Crystal  Space group  Theory  Result
PtCu5Au2  I4/mmm  r²SCAN  mean interband ε″ (800–2500 nm) 28
Ti₇WN₈  Fm-3m  r²SCAN  first-neighbor distance r(Ti–N) 2.10 Å; first-neighbor distance r(W–N) 2.15 Å